crystal	space group	system	method	remark	result
Na3LiNiRuO6	C2	-	HSE06	-	theoretical band gap Eg 2.37 eV
ZrTi2Pd4As4	Pm	-	r2SCAN	-	electric field gradient (EFG) Vzz at zirconium nuclei 4.22 ×10²¹ V/m²; EFG asymmetry (Zr) 0.84; Zr quadrupolar coupling constant CQ (absolute value) 17.9 MHz; highest Zr NQR frequency 4.87 MHz
Pt10NiPd	P2/m	-	EAM (force field)	-	minimum optical phonon frequency ω_min at the Γ point (imaginary modes negative) -40.57 cm⁻¹
Sc₂Ta₄In₃C₃	C2/c	-	r2SCAN	-	Sc 3d orbital occupancy per atom 1.9; centroid of the occupied Sc 3d PDOS (EF = 0) -2.59 eV; Ta 5d orbital occupancy per atom 3.9; centroid of the occupied Ta 5d PDOS (EF = 0) -3.30 eV; In 5s orbital occupancy per atom 1.1; centroid of the occupied In 5s PDOS (EF = 0) -5.88 eV
Mg₇SiN₆	Ibam	temp. 600 K	r2SCAN	-	grain-interior phonon thermal conductivity parallel to a at 100 nm grain size 3.8 W m⁻¹ K⁻¹; b-axis lattice thermal conductivity of a single 100 nm grain 3.8 W m⁻¹ K⁻¹; c-axis lattice thermal conductivity of a single 100 nm grain 3.3 W m⁻¹ K⁻¹
Co₄Al₃Si	Im-3m	-	r2SCAN+rVV10	-	density of states within about 0.4 eV of the Fermi energy 0.377 states/eV per atom; DOS spin polarization near EF 55.85 %; largest on-site spin moment 0.539 μ_B; energy relative to the composition-weighted average of CoSi and CoAl in their Pm-3m forms -45.32 meV per atom
ordered CdSe₀.₈S₀.₂	P3m1	S vacancy defect, Wyckoff position 1b at (1/3, 2/3, 0.02), growth conditions that minimize the defect formation energy	r2SCAN+rVV10 with HSE06 band edges	further charges may be stable	ΔHf (EF = E_VBM + Eg/2) 1.06 eV
CsTl2ZnCl5	I4/mcm	-	r2SCAN+rVV10	-	distance to the convex hull 0.0 meV per atom; atomisation energy per atom 3.12 eV atom⁻¹; density 5.01 g/cm^3; formation enthalpy with spin-orbit coupling -1.555 eV atom⁻¹